First-principles data

At the PET-OMat-S (machine-learned potential) level, Ga4BAs3Sb2 (Cm) shows a lowest optical phonon frequency at Γ (imaginary shown as negative) of 56.09 cm^-1.